{"formula": "SnRu2Se4", "sg": "Fd-3m", "xc": "r²SCAN+rVV10", "ΔE_f [eV atom⁻¹]": -0.29}
{"formula": "Sr2MgPt3Sb4", "sg": "P-4m2", "xc": "DFT (r2SCAN)", "ΔE_f [eV atom⁻¹]": -0.85}
{"formula": "SeS2", "sg": "P-3m1", "xc": "SCAN", "remark": "doubtful: it includes the strain energy of another functional's geometry", "ΔE_f [eV atom⁻¹]": 0.26}
{"formula": "HgSO4", "sg": "Pmn21", "xc": "r²SCAN0", "ΔE_f [eV atom⁻¹]": -1.18, "experiment": "formation enthalpy = -707.5 kJ/mol (298 K)"}
{"formula": "Eu2Au4GaGe3", "sg": "P-4m2", "xc": "DFT (r2SCAN)", "ΔE_f [eV atom⁻¹]": -0.59}
{"formula": "Na2PbGeCl6", "sg": "R3", "xc": "r²SCAN+rVV10", "ΔE_f [eV atom⁻¹]": -1.54}
{"formula": "MnPd2Ga", "sg": "I4/mmm", "xc": "DFT (PBEsol)", "ΔE_f [eV atom⁻¹]": -0.45, "experiment": "MnPd2Ga (L21, Fm-3m): formation enthalpy = -218 kJ/mol, or -0.565 eV/atom"}
{"formula": "BaScSiF", "sg": "P4/nmm", "xc": "DFT (r2SCAN)", "ΔE_f [eV atom⁻¹]": -1.95}